Computed values

Formula & Space group & Theory & Remark & Result \\
\hline
GaSc3N4 & C2/m & PET-MAD-S 1.6 (machine-learned potential) & - & unit cell volume 174.1 Å³; number of formula units Z 2; volume per atom 10.88 Å³ \\
B3AlNP3 & Amm2 & DFT-r2SCAN & - & unit cell volume 188.2 Å³; number of formula units Z 2; volume per atom 11.76 Å³ \\
NbCu2AgSe4 & P-42m & DFT-r2SCAN & - & cell volume (Z = 1) 198.4 Å³ \\
Zn9Cu2Ca3 & Immm & DFT-r2SCAN & - & volume of the conventional unit cell 494.2 Å³; number of formula units Z 2 \\
CaSb & P6_3/mmc & PET-OMat-S (machine-learned potential) & - & unit cell volume (Z = 2) 131.7 Å³ \\
GaInPSb & Pmm2 & DFT (LDA) & - & unit cell volume 104.9 Å³; number of formula units Z 1 \\
TaNb2Ru3 & Pmma & DFT-r2SCAN & - & cell volume V 189.5 Å³; number of formula units Z 2 \\
LiAg2Cl3 & Cmmm & DFT-PBEsol & doubtful: it relaxed to a cell whose proportions differ from the given one's by over 8% & volume of the unit cell 466.2 Å³; number of formula units Z 4 \\